Computed values

AlZnEr (space group P63/mmc) / r2SCAN / optical dielectric constant (real part, 633 nm): -4.7 / absorptive part ε2 of the complex permittivity for 633 nm light: 12
D022 Al3Ti / PET-OMAD-S (machine-learned potential) (remark: without LO-TO splitting) / ω_max(Γ): 334 cm⁻¹
Gd2HgO4 (space group C2/m) / HSE06 / modulus of elasticity (HSE06): 130 GPa / shear modulus (HSE06): 50 GPa / K0: 113.2 GPa
TiHfAl4O10 (space group Amm2) / MACE-MPA-0 (machine-learned potential) / wavenumber of the lowest-lying optical phonon at the Brillouin zone centre (negative if imaginary): 113.5 cm⁻¹